DFT results

- As₃CsO₆Zn [R3]: r²SCAN unit cell volume (hexagonal axes) 611.5 Å³, number of formula units Z 3, volume per atom 18.53 Å³
- rock-salt CaTe [Fm3̄m]: SG4 unit cell volume 249.2 Å³, number of atoms in the cell 8
- cubic antiperovskite AuK₃O: r²SCAN+rVV10 unit cell volume 138.8 Å³, number of atoms in the cell 5, volume per atom 27.75 Å³
- Mg₄N₆NbP [Cm]: r²SCAN unit cell volume (Z = 2) 289.1 Å³
- NbTa8 [I4/mmm]: PBEsol unit cell volume 317.9 Å³, number of formula units Z 2, volume per atom 17.66 Å³
- Sr2RhH2 [I4/mmm]: PBEsol unit cell volume (10 atoms) 211.2 Å³, volume per atom 21.12 Å³
- Al₅As₄Sb [Imm2]: MACE-MPA-0 (machine-learned potential) unit cell volume 488.3 Å³, number of formula units Z 2
- VNiGeSi [Pm]: SevenNet-0 (machine-learned potential) unit cell volume (8 atoms) 111.2 Å³
- CaAlO(BO3) [Ccc2]: r²SCAN+rVV10 unit cell volume 716.8 Å³, number of formula units Z 8
- CaF₃Rb [Pm3̄m]: PBE unit cell volume (5 atoms) 92.00 Å³
- CoCuNb₂ [P4/mmm]: MACE-MPA-0 (machine-learned potential) unit cell volume 59.11 Å³, number of atoms in the cell 4, volume per atom 14.78 Å³
- AgF₆Sn [P1̄]: SevenNet-l3i5 (machine-learned potential) unit cell volume 130.9 Å³, number of atoms in the cell 8, volume per atom 16.36 Å³
- Ni: r²SCAN unit cell volume 42.24 Å³, number of atoms in the cell 4
- OsO3 [Pm-3m]: PET-OMAD-S (machine-learned potential) unit cell volume (4 atoms) 51.81 Å³
- LiAu3 [I4/mmm]: PET-OMAD-S (machine-learned potential) unit cell volume 127.3 Å³, number of atoms in the cell 8
- Li₂Pd₅Sb [I4/mmm]: PET-OMat-S (machine-learned potential) unit cell volume (16 atoms) 239.5 Å³, volume per atom 14.97 Å³
- GeILa [P3̄m1]: rVV10 unit cell volume (Z = 2) 200.0 Å³
- Ag₂MgS₄Si [I4̄2m]: HSE06 unit cell volume (Z = 2) 350.0 Å³
- ordered Sc₀.₇₅Al₀.₂₅N [Cmmm]: r²SCAN unit cell volume 171.5 Å³, number of atoms in the cell 16
- O₃Pb₂ [P2₁/c]: BEEF-vdW unit cell volume 331.8 Å³, number of atoms in the cell 20
- ZrSeS [P2/m]: rev-vdW-DF2 unit cell volume (Z = 2) 143.0 Å³
- ordered In₀.₂₅Al₀.₇₅As [Amm2]: r²SCAN+D4 unit cell volume (16 atoms) 382.7 Å³, volume per atom 23.92 Å³
- N₄Sn₃ [Pnma]: HSE06 unit cell volume 352.6 Å³, number of formula units Z 4
- B₈Bi₂Sc₅ [P6̄m2]: r²SCAN+rVV10 unit cell volume (15 atoms) 204.5 Å³, volume per atom 13.63 Å³
- CuW₃ [Pm3̄m]: PET-OMat-S (machine-learned potential) unit cell volume (4 atoms) 60.39 Å³
- NaGaIn2F6 [R-3m]: r²SCAN unit cell volume (hexagonal axes, 30 atoms) 443.8 Å³
- As₅In₆Sb [P3m1]: r²SCAN unit cell volume (12 atoms) 355.5 Å³
- CoFeMn₂ [Pmm2]: PBE (remark: doubtful) unit cell volume (Z = 1) 41.61 Å³
- ordered SnSe₁.₂₅S₀.₇₅ [Cm]: PBE+D3(BJ) unit cell volume (24 atoms) 587.1 Å³
- Ga₂Ni₃Sb₄ [I4̄2m]: r²SCAN+rVV10 unit cell volume 713.9 Å³, number of formula units Z 4
- ordered GaTe₀.₂₅Se₀.₂₅S₀.₅ [P1]: HSE06+D3 unit cell volume 398.5 Å³, number of atoms in the cell 16
- Ga2O3 [R3m]: r²SCAN unit cell volume (hexagonal axes) 154.0 Å³, number of formula units Z 3